DFT results

[r2SCAN+U] Cs2PuB2O7 in C2/c, #15: V/N = 17.4 Å3/atom